Calculated properties

rev-vdW-DF2 run on TaMoS2Se2 [P2/m] finished: N(E) within ~0.4 eV of E_F = 0.535 states/eV per atom
r2SCAN meta-GGA run on ordered Ba1.5Ca0.5PaN3 [C2/m, No. 12] finished: calculated electronic band gap = 0.29 eV